Calculated properties

We ran r2SCAN meta-GGA on FeTi5Sb2 (I4/mcm, tetragonal) and found that its D_calc is 6.43 g/cm^3, its decomposition energy (negative if stable) is 31 meV per atom, its cohesive energy per atom is 4.59 eV atom⁻¹ and its DOS at the Fermi level is 0.92 per eV per atom. We ran r2SCAN meta-GGA on AgNaF2 (P21/m, monoclinic) (+2% uniaxial strain along [100]) and found that its distance from silver to the furthest atom in its first coordination sphere is 2.894 angstrom and its average lateral strain is -0.678 %. We ran r²SCAN+rVV10 on Tl6Hg3Se2S (C2/m, monoclinic) and found that its theoretical band gap Eg is 0.0 eV. We ran GGA-PBEsol on CdMgSeS (Pmm2, orthorhombic) (-2.25% biaxial strain in the (001) plane) and found that its frequency of the lowest Γ-point optical mode (negative values denote imaginary frequencies) is 32.99 cm⁻¹.